Calculated properties

Task: estimate the DFT-PBEsol result for ordered Ti1.5Zr1.5MoC4 [P3m1, #156].
Answer: lowest optical phonon at the zone centre (negative if imaginary) 37.50 cm⁻¹

Task: estimate the DFT-PBEsol result for the Cu-Zn-Al compound Cu4ZnAl [C2/m, #12] (biaxially strained by +1.5% in the (100) plane, cell otherwise fixed).
Answer: lowest optical phonon at the zone centre (negative if imaginary) 115.6 cm⁻¹